Formula & Symmetry & Functional & Unit cell volume [Å³] & Number of atoms in the cell \\
\hline
In₂AlSb₃ & Cc, monoclinic & MACE-MPA-0+D3(BJ) (machine-learned potential) & 781.7 & 24 \\